MgCuAs (P4/nmm), (111) surface by r²SCAN => VBM depth below vacuum 4.44 eV
PdCa2O4(010) (Pbam), top layer O, then Pd, from the bulk band edges by HSE06 => VBM depth below vacuum 7.43 eV
FeSbS(010) (P2_1/c), top layer SbS, then Fe, from the bulk band edges by HSE06 => VBM depth below vacuum 5.29 eV
MgCuLaS3(100) (P2_1/m), top layer S, then Mg, from the bulk band edges by r²SCAN => VBM depth below vacuum 5.52 eV
magnesium orthosilicate (Mg2SiO4) (P-3m1), (10-10) surface, top layer O, then 2 Mg, from the bulk band edges by HSE06 => VBM depth below vacuum 6.82 eV
Zn(N3)2 (P21/c), (010) surface, ending in N over N, from the bulk band edges by HSE06 => VBM depth below vacuum 7.84 eV
Hg3MgS4(110) (P-43m), top layer half a layer of Hg2S2, then MgHgS2, from the bulk band edges by r2SCAN+rVV10 => VBM depth below vacuum 7.11 eV
PdCoZnO4(101) (Imma), top layer Co, then Zn, from the bulk band edges by r²SCAN => VBM depth below vacuum 3.30 eV
Zn8TeSe7(110) (F-43m), top layer Zn4TeSe3, then Zn4Se4, from the bulk band edges by HSE06 => VBM depth below vacuum 6.11 eV
Ga2Mg3S6(10-11) (R3), top layer half a layer of Ga, then S, from the bulk band edges by r²SCAN => VBM depth below vacuum 6.79 eV
CoSrGe2O6(11-1) (C2/c), top layer SrO, then O, from the bulk band edges by r2SCAN+U => VBM depth below vacuum 5.29 eV
Zn2HgCd2S5(010) (Cm), slab thickness = 7.9 Å by PBEsol => VBM depth below vacuum 5.92 eV
MgCa3O4(201) (Cmmm) by r²SCAN => VBM depth below vacuum 4.31 eV
Ruddlesden-Popper ZrSr2O4(001) by r²SCAN => VBM depth below vacuum 4.44 eV
YCuS2 (P212121), (001) surface, ending in S over YCu, from the bulk band edges by r²SCAN => VBM depth below vacuum 5.54 eV
Hf3O3N2(010) (Cmcm), top layer 2 O, then 2 Hf, from the bulk band edges by HSE06 => VBM depth below vacuum 6.94 eV
Ba3MoO6 (P21/c), (11-3) surface by r2SCAN+U => VBM depth below vacuum 5.23 eV
SrO2 (C2/c), (010) surface, 5.7 Å film by PBEsol => VBM depth below vacuum 2.78 eV
TlNa2As(010) (P2_1/m), slab thickness = 4.5 Å by r2SCAN+D4 => VBM depth below vacuum 2.91 eV
Ag2ZnSiS4 (Pmn21), (010) surface, 13.8 Å film by HSE06 => VBM depth below vacuum 5.92 eV
zirconium diiodide (ZrI2), two-dimensional crystal by r²SCAN => VBM depth below vacuum 4.32 eV
AlPt2Ti2Sb(112) (I-42d), top layer 2 Ti, then Pt, from the bulk band edges by HSE06 => VBM depth below vacuum 4.17 eV
CaSb3(100) (P-1) by r²SCAN => VBM depth below vacuum 3.75 eV
sulvanite-type copper tantalum selenide(100) (P-43m) by r2SCAN+rVV10 => VBM depth below vacuum 4.71 eV
TlSbP2S6(10-1) (P2_1) by r²SCAN => VBM depth below vacuum 6.25 eV
ilmenite-type magnesium metastannate(0001) by r²SCAN => VBM depth below vacuum 6.22 eV
silver hexafluorotantalate (AgTaF6) (P4_2/mcm), (102) surface, top layer F, then F and F, from the bulk band edges by HSE06 => VBM depth below vacuum 9.01 eV
ZnMgSe2(10-10) (P3m1), top layer ZnSe, then MgSe, from the bulk band edges by HSE06 => VBM depth below vacuum 6.85 eV
iron pyroborate (Fe2B2O5) (P-1), (10-2) surface, top layer O, then O and Fe2B2O, from the bulk band edges by r2SCAN+U => VBM depth below vacuum 4.90 eV
Sb4As2Te3(0001) (P-3m1) by r2SCAN+D4 => VBM depth below vacuum 4.65 eV
ZnBeSi2As4(110) (I-4), top layer BeSiAs2, then ZnSiAs2, from the bulk band edges by HSE06 => VBM depth below vacuum 5.58 eV
Al3Ga2InP6(100) (C2), slab thickness = 17.6 Å by r2SCAN+D4 => VBM depth below vacuum 5.80 eV